First-principles data

Compound; Space group; Case; Theory; Remark; Result
C6H10Ag2I2N2S2; P-1; -; hybrid DFT (HSE06); -; theoretical Eg 2.0 eV
Fr2KLaF6; Fm-3m; -; DFT (r2SCAN); -; "average Fr Bader charge 0.93 e; average K Bader charge 0.89 e; average La Bader charge 2.29 e; average F Bader charge -0.84 e"
AgO6WZn2; P1; -; DFT (r2SCAN); -; "me* (DOS) 12 m₀; Nc at 300 K 1.1e+21 cm⁻³; energy of the next same-spin conduction band above the lowest conduction band 2.00 eV; hole effective mass mh* 4.7 m₀; hole DOS mass mdh 5.9 m₀; NV (300 K) 3.6e+20 cm⁻³"
BeRb4Sb2; R-3m; -; hybrid DFT (HSE06); -; theoretical Eg 1.6 eV
B5Na3Pt9; Cmcm; -; DFT (r2SCAN); -; "bare Drude plasma energy 2.59 eV; lowest of the three principal unscreened plasma energies 1.94 eV; lowest volume plasmon energy Ep 21.48 eV; −ε1/ε2 at 633 nm 0.04; solar absorptivity of the opaque material 45 %; T_vis of a 10 nm film 28 %"
Li2VF6; P42/mnm; at 300 K; r²SCAN+U; -; "force from third-order IFCs as % of that from second-order IFCs at classical thermal displacements 20; percent of heat-carrying phonon scattering due to four-phonon processes 14; percentage contribution of tunneling to thermal conductivity 20"
HfMo2O8; P-31c; interstitial H; r²SCAN+rVV10 with HSE06 band edges; -; "number of unpaired electrons in the +1 charge state 0.00; number of unpaired electrons in the 0 charge state 1"
Ge4Te9; Pca21; -; r²SCAN+rVV10; -; "B/G 1.53; longitudinal sound velocity vL 2.26 km/s; transverse speed of sound 1.33 km/s; average speed of sound 1.48 km/s; Debye temperature 134 K; minimum lattice thermal conductivity κ_min 0.25 W/(m·K)"
SrMg6As2; P4/mmm; at 3 GPa; DFT (LDA); doubtful; mean density of states in a window of roughly ±0.2 eV centred on EF 0.366 states/eV per atom
CoIn8; P-62m; -0.75% (0001) biaxial strain; DFT (PBEsol); -; "mean density of states in a window of roughly ±0.2 eV centred on EF 0.443 states/eV per atom; mean in-plane normal stress in the tension-positive convention -0.518 GPa"
AlAs2B3P2; Fmm2; -; DFT (LDA); -; "longitudinal sound velocity vl (polycrystalline) 8.173 km/s; speed of sound (shear waves, polycrystal) 5.053 km/s; θD from elastic constants 684.3 K"
ZrTiMn2Ge2; Pmc21; -; r²SCAN+DMFT at 600 K with a fixed double counting; -; relative DMFT spectral weight of the magnetic ions at the poorer gap edge (taken as 0 for no gap or a gap set by a wide band) 0.00 %
MoTe4V; P-6m2; -; r²SCAN+rVV10; -; "formation energy relative to the convex hull 70 meV per atom; cohesive energy (E_coh) 3.85 eV atom⁻¹; crystallographic density Dx 7.02 g cm⁻³; formation energy per atom including spin-orbit coupling -0.350 eV atom⁻¹"
TeTi2Zr; Cmcm; -; DFT (r2SCAN); -; "single-crystal elastic constant C11 139 GPa; single-crystal elastic constant C12 70.8 GPa; single-crystal elastic constant C13 129 GPa; single-crystal elastic constant C22 187 GPa; single-crystal elastic constant C23 85.1 GPa; single-crystal elastic constant C33 143 GPa"
TiNb2V; F-43m; -; SevenNet-0 (machine-learned potential); -; bulk modulus K 147 GPa
BeP2O6; P21/c; -; DFT (r2SCAN); -; "average self-force constant of Be 250 N/m; average self-force constant of P 1076 N/m; average self-force constant of O 430 N/m"
Te2Y3Zn; Immm; -; r²SCAN+rVV10; -; "R(450 nm) 30 %; R(550 nm) 35 %; R(633 nm) 39 %; R(650 nm) 40 %"
Bi2BrNdO4; P4/mmm; Pb_Bi defect, growth conditions giving the lowest defect formation energy; r²SCAN with HSE06 band edges; -; "formation energy at the VBM for charge state 0 0.77 eV; formation energy at the VBM for charge state -1 1.43 eV"
CuTaTi; P4/nmm; -; DFT (r2SCAN); -; lowest ω_opt(Γ) (< 0 if imaginary) 101.8 1/cm
CdO6Rb2Se2; R-3m; V_O defect; DD-RSH-CAM; -; "transition level ε(-/2-) measured from the VBM 6.21 eV; transition level ε(-/2-) measured down from the CBM 1.30 eV"
GePd2SiSr; P4/nmm; -; DFT (r2SCAN); -; "R(450 nm) 53 %; R(550 nm) 68 %; R(633 nm) 72 %; R(650 nm) 73 %"
IrCuAl2; P-6m2; -; MACE-MPA-0 (machine-learned potential); -; lowest ω_opt(Γ) (< 0 if imaginary) 89.89 1/cm
Sb2Se2Te(11-20); R3m; -; DFT (r2SCAN); -; surface energy per unit area 0.3 J m⁻²
InSr6Zn5; Cmmm; -; DFT (r2SCAN); -; E_f -0.2 eV atom⁻¹